DFT results

- Sr2CrRuO6 [No. 87]: r²SCAN cell volume V (Z = 2) 234.2 Å³
- GeSi7 [Cm]: Tersoff (force field) cell volume V 325.4 Å³, number of formula units Z 2, volume per atom 20.33 Å³
- AuSn2Sb2 [No. 41]: MACE-MPA-0 (machine-learned potential) cell volume V 530.8 Å³, number of formula units Z 4
- RbCdCl2Br [No. 123]: r²SCAN cell volume V 150.1 Å³, number of formula units Z 1
- scheelite-type YVO4 [I41/a]: PET-OMat-S (machine-learned potential) cell volume V (24 atoms) 292.3 Å³
- LaCdIn [No. 186]: r²SCAN cell volume V (Z = 2) 168.8 Å³
- Ce2BiN2 [No. 139]: r²SCAN cell volume V (10 atoms) 216.6 Å³
- Cu2ZnSiSe4 [Pmn21]: HSE06 cell volume V 344.5 Å³, number of formula units Z 2
- YFe2Si2 [No. 139]: GGA-PBEsol cell volume V 144.8 Å³, number of atoms in the cell 10
- Li2AmF6 [P-31m]: r²SCAN cell volume V 106.3 Å³, number of atoms in the cell 9, volume per atom 11.81 Å³
- Rh2CuSn [I4/mmm]: HSE06 cell volume V (Z = 2) 116.0 Å³
- Ca3Pd3Au [No. 63]: r²SCAN cell volume V (28 atoms) 623.0 Å³
- Mg3(PO4)2 [No. 166]: r²SCAN cell volume V (hexagonal axes, 39 atoms) 380.6 Å³
- NaCu3HfTiO6 [No. 182]: r²SCAN cell volume V 302.2 Å³, number of atoms in the cell 24
- KB5O7(OH)2·H2O [No. 14]: r2SCAN+rVV10 cell volume V (Z = 4) 776.8 Å³
- Ta3W3Mo2 [Immm]: r²SCAN cell volume V (Z = 2) 264.0 Å³
- Ga2GeSiSb2 [No. 156]: r2SCAN+rVV10 cell volume V 156.2 Å³, number of atoms in the cell 6, volume per atom 26.03 Å³
- Pb4Sn2SeSTe4 [No. 5]: optPBE-vdW cell volume V 792.2 Å³, number of atoms in the cell 24
- Al2Ti5Si2N10 [No. 164]: r²SCAN cell volume V 190.4 Å³, number of atoms in the cell 19, volume per atom 10.02 Å³
- VPtSi [No. 216]: WC cell volume V (12 atoms) 191.9 Å³
- K2AcSbSe4 [No. 10]: GGA-PBEsol cell volume V 249.1 Å³, number of formula units Z 1
- Cs2MoI6 [No. 225]: r2SCAN+U+rVV10 cell volume V (Z = 4) 1495 Å³
- Be2HgZnSeTe3 [No. 25]: PET-MAD-S 1.6 (machine-learned potential) cell volume V 204.8 Å³, number of atoms in the cell 8
- NaLiSO [P3m1]: r²SCAN cell volume V (Z = 2) 130.9 Å³
- MnCo2Cu2Be2Ga [No. 123]: r²SCAN cell volume V (8 atoms) 86.72 Å³
- HfZrTi2Ni4Ge4 [Pm]: r2SCAN+rVV10 cell volume V 186.9 Å³, number of formula units Z 1
- C2H6Cl2SSe [No. 4]: r2SCAN+D3(BJ) cell volume V (24 atoms) 334.9 Å³
- SrMg3SiN4 [I41/a]: r2SCAN+D4 cell volume V (144 atoms) 1781 Å³
- TaNbVN3 [No. 8]: r²SCAN cell volume V (Z = 2) 121.5 Å³
- Ag2BeCl4 [No. 227]: r²SCAN cell volume V 1163 Å³, number of formula units Z 8, volume per atom 20.77 Å³
- NiZnAl2 [P42/mnm]: r²SCAN cell volume V 237.9 Å³, number of formula units Z 4, volume per atom 14.87 Å³
- rock-salt GaN [No. 225]: GGA-PBE cell volume V 77.86 Å³, number of formula units Z 4